Computed values

Within PBEsol, AsB3N2 in I-4m2 ((001)-plane biaxial strain: -0.8%) is found to have an isotropic shear modulus μ (Hill approximation) of 228.1 GPa, a Hill Young's modulus EH of 532.8 GPa, an elastic constant C11 of 595.2 GPa, an elastic constant C12 of 60.81 GPa and an elastic constant C13 of 138.2 GPa.